rhombohedral ErInTe2 (R-3m, No. 166)
functional: PBEsol, quasi-harmonic to first order, at constant pressure
constant-pressure heat capacity at 300 K calculated with PBEsol: 101.2 J/(mol K)

L10 PdAu
functional: PBEsol
average linear thermal expansion coefficient at 300 K: 11.27 ppm/°C
Grüneisen parameter at 300 K: 2.507
Cp (300 K): 50.46 J/(mol K)
entropy (298.15 K): 79.80 J/(mol K)

SrMo2O4 (P21/m), element: Mo
functional: PET-OMat, harmonic, on a structure that the potential relaxed and DFT didn't
upper-to-lower edge frequency ratio of the lowest phonon band gap (machine-learning potential, 1 if no gap): 1.12
zero-point energy from a machine-learned potential: 59.0 meV atom⁻¹
MLIP vibrational entropy S_vib at 298 K: 146.3 J/(mol K)
average vibrational frequency of Mo from a machine-learning potential: 224 cm^-1
mean force constant of Mo from a machine-learned potential: 354 N/m
rms displacement of Mo along one axis at 0 K from a machine-learned potential: 0.0324 angstrom

Zn7Al (Fm-3m)
functional: PBEsol, quasi-harmonic to first order, at constant pressure
constant-pressure heat capacity at 300 K calculated with PBEsol: 205.6 J/(mol K)